Na2ZnGe2Se6 (space group I4/mcm)
functional: r²SCAN+D3
formation energy: -0.7 eV/atom

GaAl3P3Bi (space group R3m)
functional: HSE06
formation energy: -0.4 eV/atom

KNa2CuH4 (space group I-4)
functional: r2SCAN
formation energy: -0.2 eV/atom

Sc2ZrRh5Si2 (space group P4/mbm)
functional: r2SCAN
formation energy: -1.1 eV/atom

V9Se8 (space group P1)
functional: r2SCAN
formation energy: -0.8 eV/atom

Cs2Te2Se (space group Cc)
functional: PBEsol
formation energy: -0.8 eV/atom

rutile-type CoO2
functional: r2SCAN
formation energy: -1.1 eV/atom

Nd2Ti3O8I2 (space group Pbcn)
functional: PBEsol
formation energy: -2.9 eV/atom

YBiAsCl3 (space group P-3)
functional: r²SCAN+rVV10
formation energy: -1.7 eV/atom

Y2Ag4In3 (space group P-3m1)
functional: PET-OMat-S (machine-learned potential)
formation energy: -0.3 eV/atom

SrPtPdGa2 (space group I-4m2)
functional: LDA
formation energy: -0.8 eV/atom

Rb2Cu2SnTe4 (space group Fmm2)
functional: r2SCAN
formation energy: -0.6 eV/atom

Ni3Pt8Cu (space group P-3m1)
functional: r2SCAN
formation energy: -0.1 eV/atom

Zr2Co3Ni4 (space group Fmmm)
functional: r2SCAN
formation energy: -0.3 eV/atom

Fe3Ni2 (space group Pmna)
functional: BEEF-vdW
remark: doubtful: it includes the strain energy of another functional's geometry
formation energy: 0.0 eV/atom

CuAlBr2Cl2 (space group C2)
functional: r²SCAN+rVV10
formation energy: -1.2 eV/atom

In4Sn4Bi3Sb (space group P-43m)
functional: HSE06
formation energy: 0.2 eV/atom

Cs3La3PuTe8 (space group R-3m)
functional: r²SCAN+rVV10
formation energy: -1.6 eV/atom

Ba2Mg3Al (space group R-3m)
functional: r²SCAN+SOC
formation energy: -0.1 eV/atom

Ti2VCo (space group P4/mmm)
functional: r2SCAN
formation energy: -0.2 eV/atom

Cs2BaZn2Se3S (space group Cm)
functional: rev-vdW-DF2
remark: doubtful: it includes the strain energy of another functional's geometry
formation energy: -1.2 eV/atom

CuP4Se3Cl (space group P21/c)
functional: r²SCAN+rVV10
formation energy: -0.2 eV/atom

Ba2RuRhGe2 (space group P-4m2)
functional: AM05+SOC
remark: doubtful: it includes the strain energy of another functional's geometry
formation energy: -0.6 eV/atom

AlNbO4 (space group Cmcm)
functional: BLYP
remark: doubtful: it includes the strain energy of another functional's geometry
formation energy: -2.8 eV/atom